compound & space group & method & result \\
\hline
RbGdTeS & R3m & r2SCAN+rVV10 & average Bader charge of Rb 0.78 e; average Bader charge of Gd 1.85 e; average Bader charge of Te -1.24 e; average Bader charge of S -1.39 e \\
Cs$_2$V$_5$O$_{13}$ & I4mm & r2SCAN+U & average Bader charge of Cs 0.92 e; average Bader charge of V 2.25 e; average Bader charge of O -1.01 e \\
Y$_3$Ru$_3$Zn$_8$ & Immm & r2SCAN meta-GGA & average Bader charge of Y 1.66 e; average Bader charge of Ru -0.65 e; average Bader charge of Zn -0.38 e \\
TaSeS & P-3m1 & r2SCAN+rVV10 & average Bader charge of Ta 1.75 e; average Bader charge of Se -0.79 e; average Bader charge of S -0.96 e \\